First-principles data

crystal  symmetry  system  theory  remark  photon energy at α = 1 × 10⁴ cm⁻¹ including spin-orbit coupling (SOC) [eV]
Pb2OF2  P4_2/nmc  gap: HSE06, wavelength: 589, thickness: 500  r2SCAN with spin-orbit coupling, by independent particles and with the shift to HSE06's gap, where absorption reaches 1 per μm  by direct transitions alone, 0.20 eV above the indirect gap  3.90